{"compound": "WSi", "space_group": "No. 62", "method": "r2SCAN", "unit cell volume (8 atoms) [Å³]": 120.0}
{"compound": "Pb3Te4", "space_group": "R-3m", "method": "rVV10", "unit cell volume (hexagonal axes) [Å³]": 752.0, "number of atoms in the cell": 21}
{"compound": "Zn3HgS4", "space_group": "No. 156", "method": "PBEsol", "conventional cell volume [Å³]": 164.9, "number of formula units Z": 1}
{"compound": "Pd2Rh4Gd2Tm3", "space_group": "No. 55", "method": "PBE+U", "cell volume (22 atoms) [Å³]": 446.4}